CaZn2F6 in Pbcn; r2SCAN; formation energy per atom -3.13 eV/atom
monoclinic Ag2IrGa in P2/m, No. 10, NM calculation; r2SCAN; formation energy per atom -0.16 eV/atom
C15 TaCo2; HSEsol; formation energy per atom -0.01 eV/atom
Ti2Mo2C3 in C2/m; r2SCAN; formation energy per atom -0.53 eV/atom